Simulation summary

According to HSE, Ca6SiN2Se (space group Cmmm, no. 65) has a volume of the unit cell (Z = 2) of 434.0 Å³ and a volume per atom of 21.70 Å³.

At the r²SCAN level, Hf2Zr3N4 (space group P-3m1) shows a volume of the unit cell of 119.2 Å³ and a number of atoms in the cell of 9.

At the GGA-PBE level, Mg3CoZn9Si5 (space group P-62m, no. 189) shows a volume of the unit cell (18 atoms) of 283.1 Å³.

According to GGA-PBE, AgAl3 (space group Cmmm, no. 65) has a volume of the unit cell of 134.7 Å³ and a number of formula units Z of 2.

At the SevenNet-l3i5 (machine-learned potential) level, Y2Ir3Ga (space group R-3m, no. 166) shows a volume of the unit cell (hexagonal axes, Z = 3) of 326.7 Å³.

According to GGA-PBE, AlVO4 (space group I-4m2) has a volume of the unit cell (12 atoms) of 125.1 Å³.

According to GGA-PBEsol, ZnSnSe2 (space group Pm) has a volume of the unit cell of 102.7 Å³ and a number of formula units Z of 1.

At the r2SCAN+U+rVV10 level, Fe3Mo2Cl12 (space group P1, no. 1) shows a volume of the unit cell of 375.2 Å³ and a number of formula units Z of 1.

According to r²SCAN, HfTi3Si3Ge (space group Pm) has a volume of the unit cell of 124.9 Å³ and a number of atoms in the cell of 8.

At the HSE level, CsPSe2 (space group C2/m, no. 12) shows a volume of the unit cell (16 atoms) of 671.4 Å³ and a volume per atom of 41.96 Å³.

According to GGA-PBEsol, tetragonal Na3SbS4 has a volume of the unit cell (Z = 2) of 362.2 Å³.

At the GGA-PBEsol level, GaAl2BSb4 (space group Pm) shows a volume of the unit cell of 206.8 Å³ and a number of formula units Z of 1.

At the r²SCAN level, LiAuO2 (space group C2/m, no. 12) shows a volume of the unit cell (8 atoms) of 98.56 Å³.

At the r2SCAN+rVV10 level, Sn2TaO6 (space group C2/c, no. 15) shows a volume of the unit cell of 895.7 Å³, a number of formula units Z of 8 and a volume per atom of 12.44 Å³.

According to PW91, TiAl (space group Pnma, no. 62) has a volume of the unit cell of 130.1 Å³, a number of atoms in the cell of 8 and a volume per atom of 16.26 Å³.

According to r2SCAN+D3(BJ), B1 KI has a volume of the unit cell of 345.7 Å³ and a number of atoms in the cell of 8.